When Pt2 Ti2 Y1 (I4/mmm) is calculated with r2SCAN, the energy above hull (E_hull) is 53 meV/atom, the cohesive energy is 5.94 eV/atom, the D(EF) is 0.76 per eV per atom, the unrenormalized Sommerfeld coefficient γ0 is 8.90 mJ/(mol K²), the ρ is 9.64 g/cm³ and the ΔEf with SOC is -0.977 eV/atom.
We ran r2SCAN on In3 Rh1 Y4 (P4/mmm) and found that its energy above hull (E_hull) is 50 meV/atom, its cohesive energy is 4.32 eV/atom, its D(EF) is 0.49 per eV per atom, its unrenormalized Sommerfeld coefficient γ0 is 9.36 mJ/(mol K²) and its ρ is 6.71 g/cm³.